Simulation summary

| compound | symmetry | case | theory | remark | result |
|---|---|---|---|---|---|
| ScNbS4 | No. 12 | holes | HSE06 with spin–orbit coupling | - | S (600 K, doping 1e+18 cm⁻³) 5 uV/K; S (600 K, doping 1e+19 cm⁻³) 324 uV/K; S (600 K, doping 1e+20 cm⁻³) 235 uV/K; S (600 K, doping 1e+21 cm⁻³) 87 uV/K |
| aluminium monotelluride (AlTe) | No. 194 | holes | r2SCAN with spin–orbit coupling | The undoped crystal's own electrons and holes change the coefficient by 10 μV/K or more up to 10¹⁸ per cm³ at 900 K, and the second set's often at heavier doping and lower temperature too. Those values hang on the gap, and on giving electrons and holes the same relaxation time. r2SCAN usually makes a gap too narrow. HSE06 gives these bands a gap of 1.38 eV | S (600 K, doping 1e+18 cm⁻³) 512 uV/K; S (600 K, doping 1e+19 cm⁻³) 315 uV/K; S (600 K, doping 1e+20 cm⁻³) 135 uV/K |
| Cu2GeTe3 | Imm2 | holes | r2SCAN with spin–orbit coupling | The undoped crystal's own electrons and holes change the coefficient by 10 μV/K or more up to 10²¹ per cm³ at 300 K, up to 10²¹ at 600 K and up to 10²¹ at 900 K, and the second set's often at heavier doping and lower temperature too. Those values, of which some even have their sign reversed, hang on the overlap, and on giving electrons and holes the same relaxation time. r2SCAN can close a real gap | S (600 K, doping 1e+18 cm⁻³) -1 uV/K; S (600 K, doping 1e+19 cm⁻³) -1 uV/K; S (600 K, doping 1e+20 cm⁻³) 4 uV/K; S (600 K, doping 1e+21 cm⁻³) 37 uV/K |
| La2SiO5 | P21/c | holes | HSE06 with spin–orbit coupling | The holes are so heavy that they may hop rather than move in bands, which the calculation assumes | S (600 K, doping 1e+18 cm⁻³) 840 uV/K; S (600 K, doping 1e+19 cm⁻³) 641 uV/K; S (600 K, doping 1e+20 cm⁻³) 443 uV/K; S (600 K, doping 1e+21 cm⁻³) 243 uV/K |